DFT results

NiIr5Ge3Si3 (Imm2) was studied in PBEsol, where its unit-cell volume (Z = 2) equals 346.5 Å³.

Li2ZnAsS4 (I-42m) was studied in PBEsol, where its unit-cell volume (Z = 2) equals 321.9 Å³.

Within MACE-MPA-0 (machine-learned potential), AlNaSi2O6 jadeite is found to have a unit-cell volume of 419.3 Å³, a number of atoms in the cell of 40 and a volume per atom of 10.48 Å³.

CaAgP (P-62m) was studied in PBEsol, where its unit-cell volume equals 172.0 Å³ and its number of formula units Z equals 3.

Within r2SCAN, BaLaPd2As2 (P-3m1) is found to have a unit-cell volume (6 atoms) of 146.0 Å³ and a volume per atom of 24.34 Å³.

Within vdW-DF3-opt1, La2PtAuGa4Al8 (I4/mmm) is found to have a unit-cell volume (Z = 2) of 610.6 Å³.

lutetium scandium boride (Lu3ScB8) (P6/mmm) was studied in r2SCAN, where its unit-cell volume equals 130.3 Å³, its number of formula units Z equals 1 and its volume per atom equals 10.86 Å³.

Within PBEsol, sodium tantalum bismuth oxide (Na3Ta2BiO9) (P-3m1) is found to have a unit-cell volume of 192.0 Å³ and a number of atoms in the cell of 15.

the Y-Pd-Ag compound Y3PdAg2 (P4/mmm) was studied in r2SCAN, where its unit-cell volume (Z = 1) equals 138.1 Å³.

Within PET-OMAD-S+D3(BJ) (machine-learned potential), aluminum gallium sulfide (Al2GaS3) (C2/m) is found to have a unit-cell volume (Z = 4) of 487.3 Å³.

Within PBEsol+U, zinc lead oxide (Zn2PbO4) (Fd-3m) is found to have a unit-cell volume of 658.1 Å³ and a number of atoms in the cell of 56.

Within LDA, HfTi2CN2 (I4/mmm) is found to have a unit-cell volume (12 atoms) of 121.8 Å³.